- a-Cu-Nb-Ni-Ti-Zr (18.8 at.% Nb, 18.8 at.% Ni, 18.8 at.% Ti and 18.8 at.% Zr, balance Cu): r2SCAN (remark: a learned potential made the glass) volumetric mass density 7.41 g/cm3
- tetragonal Lu<sub>3</sub>Se<sub>4</sub> [I4/mmm]: r²SCAN+rVV10 crystal density 8.17 g/cm3, decomposition energy ΔE<sub>d</sub> (compound minus competing phases) 43 meV per atom, cohesion energy 5.52 eV per atom, total density of states (TDOS) at E<sub>F</sub> 0.23 per eV per atom
- melt-quenched amorphous tantalum titanium oxide (Ti/(Ta+Ti) = 0.31): r²SCAN+rVV10 (remark: a learned potential made the glass) mass per unit volume 6.767 g/cm3, tensile modulus 96.582 GPa, average cation coordination 5.718, bond length (mean) 1.956 angstrom, formation energy relative to the pure elements -3.104 eV per atom
- orthorhombic TaVO<sub>5</sub> [Pnma]: r2SCAN crystal density 4.50 g/cm3, decomposition energy ΔE<sub>d</sub> (compound minus competing phases) -44 meV per atom, cohesion energy 6.64 eV per atom
- orthorhombic sodium magnesium hydride [Pnma]: r²SCAN+rVV10 crystal density 1.54 g/cm3, decomposition energy ΔE<sub>d</sub> (compound minus competing phases) -21 meV per atom, cohesion energy 2.30 eV per atom
- orthorhombic Ag<sub>2</sub>CuPSe<sub>4</sub> [Pmn2<sub>1</sub>]: r2SCAN crystal density 5.67 g/cm3, decomposition energy ΔE<sub>d</sub> (compound minus competing phases) 23 meV per atom, cohesion energy 3.05 eV per atom
- rhombohedral LaCuS<sub>2</sub> [R-3m]: r2SCAN crystal density 3.750 g/cm3, mean nearest-neighbour (NN) spacing 2.309 angstrom, lattice constant a 4.416 angstrom, length of lattice vector c 20.97 angstrom, ⟨d<sub>NN</sub>⟩ (Cu site, 2-fold coordination) 2.111 angstrom [observed: LaCuS2 (monoclinic, P21/c): density = 5.3 g/cm³ (single crystal, X-ray density)]
- trigonal InTaN [P-3m1]: r2SCAN crystal density 10.08 g/cm3, decomposition energy ΔE<sub>d</sub> (compound minus competing phases) 579 meV per atom, cohesion energy 5.37 eV per atom, total density of states (TDOS) at E<sub>F</sub> 0.60 per eV per atom
- tetragonal MgZr<sub>3</sub>Pd<sub>4</sub> [I4/mmm]: r2SCAN crystal density 8.38 g/cm3
- trigonal SrHgCu<sub>2</sub>As<sub>2</sub> [P-3m1]: r2SCAN crystal density 7.802 g/cm3, mean nearest-neighbour (NN) spacing 2.641 angstrom, lattice constant a 4.195 angstrom, length of lattice vector c 7.891 angstrom, ⟨d<sub>NN</sub>⟩ (Hg site, 12-fold coordination) 2.970 angstrom
- monoclinic In<sub>2</sub>Al<sub>2</sub>NP<sub>3</sub> [C2]: HSE06 crystal density 4.102 g/cm3, mean nearest-neighbour (NN) spacing 2.164 angstrom, lattice constant a 11.87 angstrom, unit cell dimension b 5.444 angstrom, length of lattice vector c 5.439 angstrom, lattice parameter β (conventional cell) 115.9 deg
- tetragonal CeRh<sub>2</sub>As<sub>2</sub> [P4/nmm]: r2SCAN crystal density 9.01 g/cm3, decomposition energy ΔE<sub>d</sub> (compound minus competing phases) 0 meV per atom, cohesion energy 5.15 eV per atom, total density of states (TDOS) at E<sub>F</sub> 0.61 per eV per atom
- rhombohedral ZnGaAsS [R3m]: r²SCAN+rVV10 crystal density 4.78 g/cm3, cohesion energy 3.38 eV per atom
- KMgBr3 [Cmcm]: r²SCAN+rVV10 crystal density 3.66 g/cm3, decomposition energy ΔE<sub>d</sub> (compound minus competing phases) 14 meV per atom, cohesion energy 3.26 eV per atom
- melt-quenched amorphous Te-Sb-As (8 at.% Sb and 6 at.% As, balance Te): r²SCAN+rVV10 (remark: a learned potential made the glass) volumetric mass density 5.74 g/cm3
- tetragonal manganese(II) tantalate [P4<sub>2</sub>/mnm]: r2SCAN crystal density 8.05 g/cm3, decomposition energy ΔE<sub>d</sub> (compound minus competing phases) 8 meV per atom, cohesion energy 6.91 eV per atom [observed: MnTa2O6 (tantalite, Pbcn): density = 8.1 g/cm³]
- orthorhombic LiBaSr<sub>2</sub>Sc<sub>2</sub>GaAs<sub>2</sub>O<sub>5</sub> [Cmme]: r2SCAN crystal density 4.99 g/cm3, decomposition energy ΔE<sub>d</sub> (compound minus competing phases) -10 meV per atom, cohesion energy 5.34 eV per atom
- NaSr2LuHfO6 [Cc]: r2SCAN crystal density 6.57 g/cm3, cohesion energy 6.12 eV per atom
- tetragonal La<sub>2</sub>Pd<sub>3</sub>CuZn<sub>4</sub> [P-4m2]: r2SCAN crystal density 8.00 g/cm3
- melt-quenched amorphous Ge-Te-Sb (32 at.% Te and 19 at.% Sb, balance Ge): r²SCAN+rVV10 (remark: a learned potential made the glass) volumetric mass density 5.63 g/cm3
- tetragonal Zr<sub>3</sub>GeO<sub>8</sub> [I-42m]: r2SCAN crystal density 5.96 g/cm3, decomposition energy ΔE<sub>d</sub> (compound minus competing phases) 2 meV per atom, cohesion energy 6.89 eV per atom
- tetragonal CrPt<sub>2</sub> [I4/mmm]: r2SCAN crystal density 16.83 g/cm3, decomposition energy ΔE<sub>d</sub> (compound minus competing phases) -31 meV per atom, cohesion energy 5.36 eV per atom, total density of states (TDOS) at E<sub>F</sub> 0.56 per eV per atom
- tetragonal ordered MgTe<sub>0.5</sub>Se<sub>0.5</sub> [P-4m2]: r²SCAN+rVV10 crystal density 3.59 g/cm3, decomposition energy ΔE<sub>d</sub> (compound minus competing phases) 32 meV per atom, cohesion energy 3.43 eV per atom
- TiNiGe half-Heusler: r2SCAN crystal density 6.71 g/cm3, decomposition energy ΔE<sub>d</sub> (compound minus competing phases) -140 meV per atom, cohesion energy 5.15 eV per atom [observed: TiNiGe (NiTiSi type, Pnma): density = 7.11 g/cm³ (293 K, X-ray density, X-ray diffraction)]